| Compound | Symmetry | Functional | Result |
|---|---|---|---|
| LiPtSb | P4_2/mmc | r²SCAN | density 9.13 g/cc; E_coh per atom 3.99 eV atom⁻¹; density of states at the Fermi energy 0.149 per eV per atom |
| MgAgAs-type LuPtSb | - | DFT-LDA | minimum optical phonon frequency ω_min at the Γ point (imaginary modes negative) 144.7 cm⁻¹ |
| Pt4CuAl3 | Im-3m | r²SCAN | density 13.61 g/cc; E_compound − E_competing phases 94 meV atom⁻¹; E_coh per atom 5.51 eV atom⁻¹; density of states at the Fermi energy 0.44 per eV per atom |
| CuZn4P3 | Cm | HSE | calculated direct band gap 1.38 eV |
| Li2SrTiO4 | Ama2 | r²SCAN | formation energy -2.88 eV atom⁻¹ |
| In2S2Br | C2/m | optB86b-vdW | V/N 26.9 Å³/atom |
| CsCl-type ScIr | - | PET-OMAD-S (machine-learned potential) | K_0 164 GPa |
| LuYAc2S6 | P2_1/c | r²SCAN | net spin moment 0.00 μ_B/atom |